First-principles data

We ran r2SCAN+rVV10 on Ca4PCl5 (C2/m) and found that its field gradient Vzz (P) is 0.54 ×10²¹ V/m² and its field gradient's asymmetry (P) is 0.92.
When the barium zinc iodide Ba5ZnI4 (I4/m) is calculated with r2SCAN+rVV10, the field gradient Vzz (Zn) is -3.46 ×10²¹ V/m², the field gradient's asymmetry (Zn) is 0.38, the quadrupole coupling size (Zn) is 10.2 MHz, the highest NQR line (Zn) is 2.98 MHz, the field gradient Vzz (I) is -2.67 ×10²¹ V/m² and the field gradient's asymmetry (I) is 0.83.
When Sn2Ba6OS (Fm-3m) is calculated with r2SCAN+rVV10, the field gradient Vzz (S) is 0.00 ×10²¹ V/m².
We ran r²SCAN on intermetallic Ni14PdPt (Amm2) and found that its field gradient Vzz (Pd) is -3.29 ×10²¹ V/m², its quadrupole coupling size (Pd) is 52.5 MHz and its highest NQR line (Pd) is 15.6 MHz.
We ran r2SCAN+rVV10 on the rubidium indium bromide Rb5InBr6 (C2/m) and found that its field gradient Vzz (In) is -0.105 ×10²¹ V/m², its field gradient's asymmetry (In) is 0.40, its quadrupole coupling size (In) is 1.96 MHz and its highest NQR line (In) is 0.323 MHz.
When Ac2NHTe (I-4m2) is calculated with r²SCAN, the field gradient Vzz (Ac) is -36.2 ×10²¹ V/m², the field gradient's asymmetry (Ac) is 0.32, the field gradient Vzz (N) is -0.41 ×10²¹ V/m², the field gradient's asymmetry (N) is 0.00, the quadrupole coupling size (N) is 0.205 MHz and the highest NQR line (N) is 0.153 MHz.
When the strontium platinum gallium antimonide Sr2Pt4Ga3Sb (P-4m2) is calculated with r²SCAN, the field gradient Vzz (Sr) is 1.47 ×10²¹ V/m², the field gradient's asymmetry (Sr) is 0.94, the quadrupole coupling size (Sr) is 10.8 MHz, the highest NQR line (Sr) is 1.66 MHz, the field gradient Vzz (Sb) is -11.8 ×10²¹ V/m² and the field gradient's asymmetry (Sb) is 0.00.
We ran r²SCAN on intermetallic Ti2VMo6 (C2/m) and found that its field gradient Vzz (Ti) is 0.93 ×10²¹ V/m², its field gradient's asymmetry (Ti) is 0.83, its quadrupole coupling size (Ti) is 5.57 MHz, its highest NQR line (Ti) is 1.11 MHz, its field gradient Vzz (V) is 1.05 ×10²¹ V/m² and its field gradient's asymmetry (V) is 0.75.
We ran r²SCAN on ordered In1.5Al0.5F3 (Fm-3m) and found that its field gradient Vzz (Al) is 0.00 ×10²¹ V/m², its field gradient Vzz (F) is 5.52 ×10²¹ V/m² and its field gradient's asymmetry (F) is 0.00.
When the chromium vanadium sulfide CrV3S8 (P-6m2) is calculated with r2SCAN+rVV10, the field gradient Vzz (Cr) is -5.48 ×10²¹ V/m², the field gradient's asymmetry (Cr) is 0.00, the quadrupole coupling size (Cr) is 19.9 MHz and the highest NQR line (Cr) is 9.94 MHz.
When FeSb3P6O24 (R3) is calculated with r2SCAN+U, the field gradient Vzz (Fe) is -0.49 ×10²¹ V/m² and the field gradient's asymmetry (Fe) is 0.00.
When intermetallic YPd2Zn3 (P6/mmm) is calculated with r²SCAN, the field gradient Vzz (Y) is 10.2 ×10²¹ V/m², the field gradient's asymmetry (Y) is 0.00, the field gradient Vzz (Zn) is 5.71 ×10²¹ V/m², the field gradient's asymmetry (Zn) is 0.74, the quadrupole coupling size (Zn) is 16.9 MHz and the highest NQR line (Zn) is 4.65 MHz.
We ran r²SCAN on the rubidium sodium zinc oxide RbNaZn3O4 (Cm) and found that its field gradient Vzz (Rb) is -3.29 ×10²¹ V/m², its field gradient's asymmetry (Rb) is 0.29, its quadrupole coupling size (Rb) is 10.6 MHz, its highest NQR line (Rb) is 5.38 MHz, its field gradient Vzz (Na) is 2.18 ×10²¹ V/m² and its field gradient's asymmetry (Na) is 0.56.
We ran r2SCAN+rVV10 on CsAs2Se4 (P-1) and found that its field gradient Vzz (Cs) is -5.59 ×10²¹ V/m², its field gradient's asymmetry (Cs) is 0.25, its quadrupole coupling size (Cs) is 0.463 MHz and its highest NQR line (Cs) is 0.099 MHz.
We ran r²SCAN on PdPtAu4 (Amm2) and found that its field gradient Vzz (Pd) is 0.51 ×10²¹ V/m², its quadrupole coupling size (Pd) is 8.16 MHz and its highest NQR line (Pd) is 2.45 MHz.
We ran r²SCAN on the lanthanum scandium gallium oxide La2Sc2Ga2O (I4/mmm) and found that its field gradient Vzz (O) is 1.04 ×10²¹ V/m², its field gradient's asymmetry (O) is 0.00, its quadrupole coupling size (O) is 0.645 MHz and its highest NQR line (O) is 0.193 MHz.
When the rubidium copper manganese sulfide Rb2CuMnS4 (Fddd) is calculated with r2SCAN+rVV10, the field gradient Vzz (Rb) is 3.81 ×10²¹ V/m², the field gradient's asymmetry (Rb) is 0.70, the quadrupole coupling size (Rb) is 12.3 MHz, the highest NQR line (Rb) is 6.63 MHz, the field gradient Vzz (Cu) is -0.63 ×10²¹ V/m² and the field gradient's asymmetry (Cu) is 0.25.
We ran r²SCAN on intermetallic Ta2Nb3Mo2 (C2/m) and found that its field gradient Vzz (Ta) is -0.74 ×10²¹ V/m², its field gradient's asymmetry (Ta) is 0.77, its quadrupole coupling size (Ta) is 56.5 MHz, its highest NQR line (Ta) is 11.4 MHz, its field gradient Vzz (Mo) is -1.40 ×10²¹ V/m² and its field gradient's asymmetry (Mo) is 0.63.
We ran r2SCAN+rVV10 on CsGeI2Br (Cm) and found that its field gradient Vzz (Cs) is -1.10 ×10²¹ V/m², its field gradient's asymmetry (Cs) is 0.57, its quadrupole coupling size (Cs) is 0.091 MHz, its highest NQR line (Cs) is 0.019 MHz, its field gradient Vzz (Ge) is -2.16 ×10²¹ V/m² and its field gradient's asymmetry (Ge) is 0.01.
We ran r²SCAN on the niobium iron boride Nb3Fe5B2 (P4/mbm) and found that its field gradient Vzz (B) is -0.28 ×10²¹ V/m², its field gradient's asymmetry (B) is 0.25, its quadrupole coupling size (B) is 0.272 MHz and its highest NQR line (B) is 0.138 MHz.
When Ba8SbP4 (C2/m) is calculated with r2SCAN+rVV10, the field gradient Vzz (Sb) is -15.3 ×10²¹ V/m², the field gradient's asymmetry (Sb) is 0.14, the quadrupole coupling size (Sb) is 201 MHz and the highest NQR line (Sb) is 60.0 MHz.
We ran r²SCAN on intermetallic Sr2Ag6Zn (P-3m1) and found that its field gradient Vzz (Sr) is 0.16 ×10²¹ V/m², its field gradient's asymmetry (Sr) is 0.00, its quadrupole coupling size (Sr) is 1.16 MHz, its highest NQR line (Sr) is 0.193 MHz, its field gradient Vzz (Ag) is -5.97 ×10²¹ V/m² and its field gradient's asymmetry (Ag) is 0.95.
When intermetallic Ca2AgZn (P4/mmm) is calculated with r²SCAN, the field gradient Vzz (Zn) is -0.35 ×10²¹ V/m², the field gradient's asymmetry (Zn) is 0.00, the quadrupole coupling size (Zn) is 1.02 MHz and the highest NQR line (Zn) is 0.306 MHz.
We ran r²SCAN on the potassium vanadium nickel arsenide KVNiAs2 (I-4m2) and found that its field gradient Vzz (As) is 10.5 ×10²¹ V/m², its field gradient's asymmetry (As) is 0.29, its quadrupole coupling size (As) is 79.0 MHz and its highest NQR line (As) is 40.0 MHz.
When elpasolite LaNaCs2Cl6 is calculated with r2SCAN+rVV10, the field gradient Vzz (Cs) is 0.00 ×10²¹ V/m², the field gradient Vzz (Na) is 0.00 ×10²¹ V/m², the field gradient Vzz (La) is 0.00 ×10²¹ V/m², the field gradient Vzz (Cl) is 1.27 ×10²¹ V/m², the field gradient's asymmetry (Cl) is 0.00 and the quadrupole coupling size (Cl) is 2.52 MHz.
We ran r2SCAN+rVV10 on Na2InAcI6 (R3) and found that its field gradient Vzz (In) is 1.48 ×10²¹ V/m², its field gradient's asymmetry (In) is 0.00, its quadrupole coupling size (In) is 27.6 MHz, its highest NQR line (In) is 4.60 MHz, its field gradient Vzz (Ac) is 2.15 ×10²¹ V/m² and its field gradient's asymmetry (Ac) is 0.00.
We ran r2SCAN+rVV10 on spinel MgHo2Se4 and found that its field gradient Vzz (Mg) is 0.00 ×10²¹ V/m², its field gradient Vzz (Se) is 6.56 ×10²¹ V/m² and its field gradient's asymmetry (Se) is 0.00.
We ran r²SCAN on intermetallic Ba6NiAu2 (Pnnm) and found that its field gradient Vzz (Ni) is -0.50 ×10²¹ V/m², its field gradient's asymmetry (Ni) is 0.24, its quadrupole coupling size (Ni) is 1.95 MHz and its highest NQR line (Ni) is 0.982 MHz.
We ran r²SCAN on intermetallic VRuPd (Cmc21) and found that its field gradient Vzz (V) is 1.39 ×10²¹ V/m², its field gradient's asymmetry (V) is 0.04, its quadrupole coupling size (V) is 1.75 MHz, its highest NQR line (V) is 0.375 MHz, its field gradient Vzz (Ru) is -1.18 ×10²¹ V/m² and its field gradient's asymmetry (Ru) is 0.04.
We ran r²SCAN on Li3TaO4 (C2/m) and found that its field gradient Vzz (Ta) is -42.7 ×10²¹ V/m², its field gradient's asymmetry (Ta) is 0.52, its quadrupole coupling size (Ta) is 3273 MHz and its highest NQR line (Ta) is 682 MHz.
When the sodium uranium chloride Na2UCl6 (P42/mnm) is calculated with r2SCAN+U, the field gradient Vzz (Na) is 0.059 ×10²¹ V/m², the field gradient's asymmetry (Na) is 0.57, the quadrupole coupling size (Na) is 0.148 MHz and the highest NQR line (Na) is 0.078 MHz.
When C10H10CuN2O4 (P-1) is calculated with r2SCAN+rVV10, the field gradient Vzz (Cu) is -16.8 ×10²¹ V/m², the field gradient's asymmetry (Cu) is 0.04, the quadrupole coupling size (Cu) is 89.6 MHz and the highest NQR line (Cu) is 44.8 MHz.